Computed values

Q: What does GGA-PBEsol give for AlFeCoNi (I4/mmm, #139)?
A: The density of states N(E) averaged over approximately E$_{F}$ ± 0.4 eV is 0.789 states/eV per atom, the spin polarization near E$_{F}$ is -43.42 %, the maximum atom-resolved spin moment is 2.644 Bohr magnetons and the mixing energy relative to Fe$_{2}$CoNi and Al$_{2}$CoNi in the P4/mmm structure is -21.84 meV atom⁻¹.